γ-sodium borohydride by the RPA on a reaction (on r2SCAN's orbitals) => average H2 desorption energy for complete release (RPA) 1.07 eV per molecule